Simulation summary

| formula | space group | method | remark | result |
|---|---|---|---|---|
| Ti2S3Se | P3m1 | GFN1-xTB (tight binding) | doubtful: it relaxed to a cell whose proportions differ from the given one's by over 8% | conventional cell volume 105.3 Å³; number of formula units Z 1; volume per atom 17.55 Å³ |
| tetragonal Au1 Cu1 Se4 Sn1 Zn1 | I-4 | PET-MAD-S 1.6 (machine-learned potential) | - | cell volume V (Z = 2) 391.7 Å³ |
| tetragonal As5 Si5 Ti4 W1 | P4/n | r2SCAN | - | volume of the conventional unit cell 465.6 Å³; number of formula units Z 2 |
| monoclinic Cu2 Ga1 In1 Mg1 S5 | Cm | r2SCAN | - | cell volume (20 atoms) 408.1 Å³ |
| Al3P2As | Imm2 | r2SCAN | - | cell volume (12 atoms) 254.9 Å³; volume per atom 21.24 Å³ |
| tetragonal F1 Se1 Y1 | P4/nmm | r2SCAN+D3(BJ) | - | unit-cell volume 104.8 Å³; number of formula units Z 2; volume per atom 17.47 Å³ |
| tetragonal Pd1 Pt1 Zn1 | I4mm | PBEsol | - | unit cell volume (Z = 2) 84.62 Å³ |
| cubic B12 Zr1 | Fm-3m | r2SCAN+D3(BJ) | - | unit-cell volume 399.7 Å³; number of atoms in the cell 52 |
| monoclinic Ag2 Bi1 Te3 | P21/m | r2SCAN+rVV10 | - | conventional cell volume (12 atoms) 353.3 Å³; volume per atom 29.44 Å³ |
| tetragonal Fe1 Ga1 Ni2 | P4/mmm | LDA | - | unit cell volume (4 atoms) 43.57 Å³ |
| monoclinic Be2 Gd2 O5 | C2/c | r2SCAN | - | volume of the conventional unit cell (Z = 4) 377.6 Å³ |
| rhombohedral Ba3 In4 O9 | R32 | r2SCAN | - | volume of the unit cell (hexagonal axes) 740.2 Å³; number of atoms in the cell 48 |